Within r²SCAN, La₂PtSi₃ in P6/mmm is found to have a real part of the relative permittivity at 633 nm of 2.2 and an ε_2 at 633 nm of 23.
Within r²SCAN, ScGa₃N₄ in Cm is found to have an electron Fröhlich coupling constant of 0.482, a polaron binding energy for electrons of 43 meV, an electron effective mass including polaronic renormalisation of 0.24 m_e, a valence-band Fröhlich constant of 1.38 and a hole polaron stabilization energy of 125 meV.
Within r2SCAN+rVV10, L12 VRh₃(100)/orthorhombic Bi₂GeO₅(100) (remark: this method failed a lab check: work of separation) is found to have a W_sep of 3.37 J m-2.
CaFeRuGe₂ in I4̄m2 was studied in PET-OMat-S (machine-learned potential), where its bulk modulus K equals 94 GPa.